DFT results

Pd₃Ir (Pm-3m, no. 221) by WC -> enthalpy of formation 0.1 eV/atom
Zn₄Ca₂SiGe₃ (Amm2, no. 38) by DFT (PBEsol) (remark: doubtful: it relaxed to a cell whose proportions differ from the given one's by over 8%) -> enthalpy of formation -0.3 eV/atom
Ga₄O₃ (Pca2₁, no. 29) by r2SCAN meta-GGA -> enthalpy of formation -1.5 eV/atom
MoMnS₄ (Cmm2, no. 35) by r²SCAN+rVV10 -> enthalpy of formation -0.7 eV/atom
GaAu₃La₄ (Pmm2, no. 25) by PET-OMat-S (machine-learned potential) -> enthalpy of formation -0.8 eV/atom
cubic ZrO₂ by rVV10 -> enthalpy of formation -3.6 eV/atom; vs experiment: ZrO2 (baddeleyite, P21/c): formation enthalpy -1097.5 kJ/mol (298.15 K)
NbLi₃S₄ (P-43m, no. 215) by vdW-DF -> enthalpy of formation -1.4 eV/atom
Pt₂Ti₂S₆TeSe (Cm, no. 8) by r2SCAN meta-GGA (remark: doubtful: it includes the strain energy of another functional's geometry) -> enthalpy of formation -0.9 eV/atom